DFT results

| Formula | Space group | Case | Theory | Remark | Result | observed |
|---|---|---|---|---|---|---|
| Ga substituting for Si at the WSi2(110)/Si(001) interface | - | sheet concentration of 1.12×10¹⁴ atoms/cm² | DFT-HSE06 | an idealized interface; the same calculation in r2SCAN failed its lab check | energy relative to the main interface site (in place of Si, in the interior of Si) 1.36 eV; energy relative to the main interface site (in place of Si, in the third atomic layer of Si) 0.69 eV; energy relative to the main interface site (in place of Si, in the first atomic layer of WSi2) 0.00 eV; energy relative to the main interface site (in place of Si, in the interior of WSi2) 0.95 eV | - |
| F-43m SiGe(110) on I-42d ZnSnP2(110) | - | - | r2SCAN+rVV10 with HSE06 band edges | not checked against measurements | valence offset (film less substrate) 0.57 eV | - |
| tetragonal platinum monosulfide | - | - | DFT-r2SCAN | - | density 10.10 g/cm³; energy above competing phases -124 meV/atom; cohesive energy 4.86 eV/atom | density 10.04 g/cm³ (300 K), cohesive energy 921 kJ/mol (heats of formation) |
| RhMn3P2 | Pmc21 | - | DFT-r2SCAN | - | shear modulus 57.0 GPa; Young's modulus 145 GPa; Poisson ratio 0.27; density 6.81 g/cm³; hydrostatic bulk modulus 106 GPa; universal anisotropy index 0.15 | - |
| InZr4O2S | P-6m2 | - | mBEEF | - | density of states within about 0.2 eV of the Fermi level 0.523 states/eV per atom | - |
| Sr2MgAg3Bi4 | P-4m2 | - | r2SCAN+rVV10 | - | interband ε2 (3 eV) 16; interband ε2 (5 eV) 6.2 | - |
| MnMgNaCl6 | C2/c | - | r2SCAN+U shifted to the HSE06 gap | - | refractive index at long wavelengths 1.84; electronic permittivity 3.38; refractive index at 589 nm 1.89; birefringence at long wavelengths 0.237; birefringence at 589 nm 0.415; onset of direct absorption at 1 per μm 1.88 eV | - |
| SnAu2Ag2 | P4/mbm | - | DFT-r2SCAN | - | nearest neighbours (Ag–Au) 2.78 Å; nearest neighbours (Au–Sn) 2.88 Å | - |